First-principles data

r²SCAN gives MoV$_5$ [#164] a highest magnetic moment on any atom of 0.86 Bohr magnetons, a spontaneous magnetization of 0.00 T, an abs((N_↑ − N_↓)/(N_↑ + N_↓)) at E$_F$ of 0.00 % and a magnetic energy difference ΔE = E$_{other}$ − E$_{FM}$ (lowest-energy other order) of -8 meV per magnetic atom.